First-principles data

According to HSE06, BaO$_5$ThZn$_2$ (P4/mmm) has a calculated smallest direct gap of 4.00 eV.

According to HSE06, BeKO$_4$V (I$\bar{4}$) has a calculated smallest direct gap of 5.14 eV.

According to r²SCAN+D4, AlSiSe3 (P-31m) has a calculated smallest direct gap of 2.63 eV.

At the HSE06 level, AgSe3I (Pmna) shows a calculated smallest direct gap of 2.23 eV.

According to HSE06, cubic perovskite AgF$_3$Ni has a calculated smallest direct gap of 3.68 eV.

According to HSE06, BCl$_3$H$_4$Li$_4$ (Cmc2$_1$) has a calculated smallest direct gap of 7.68 eV.

At the HSE06 level, 1T-LiTiSe2 (P-3m1) shows a calculated smallest direct gap of 1.60 eV.

According to HSE06, NaScTe2 (P-3m1) has a calculated smallest direct gap of 1.33 eV.

At the HSEsol level, TlAgSe (Pnma) shows a calculated smallest direct gap of 1.10 eV, a calculated E$_g$ (with SOC) of 0.84 eV, a mass density of 9.14 g cm⁻³ and an energy above the convex hull of competing phases of -17 meV per atom. Measurements on it find a density of 8.93 g/cm³ (TiNiSi type, X-ray diffraction).

At the HSE06 level, inverse spinel CuFe$_2$O$_4$ (Imma) shows a calculated smallest direct gap of 2.65 eV, a mass density of 5.38 g cm⁻³ and an energy above the convex hull of competing phases of 10 meV per atom. Experimentally, CuFe2O4 (tetragonal spinel, I41/amd) has a density of 5.38 g/cm³.

According to r2SCAN, HNaO (P2$_1$/c) has a calculated smallest direct gap of 4.56 eV.

According to HSE06, AgF$_8$Sb (P$\bar{1}$) has a calculated smallest direct gap of 2.81 eV.

According to HSE06, ordered GaSe$_{0.25}$S$_{0.75}$ (P3m1) has a calculated smallest direct gap of 2.24 eV.

At the r2SCAN level, ordered K$_{0.5}$Na$_{0.5}$F (I4$_1$/amd) shows a calculated smallest direct gap of 6.82 eV.

According to r²SCAN+U, F$_7$MnRu (P3m1) has a calculated smallest direct gap of 0.45 eV.

At the HSE06 level, SnTa2O6 (C2/c) shows a calculated smallest direct gap of 3.05 eV.